DFT results

With DFT-HSE06, we obtain for ZnCr₄V₅ [P4/mmm, #123] an electronic density of states near the Fermi level (within about 0.2 eV) of 0.576 states/eV per atom.
With DFT (LDA), we obtain for a (010) slab of iron pernitride [Pnnm, #58] (thickness t = 9.1 Å) an electronic density of states near the Fermi level (within about 0.2 eV) of 0.685 states/eV per atom, a spin polarisation near the Fermi level of -7.39 % and a maximum atom-resolved spin moment of 0.831 Bohr magnetons.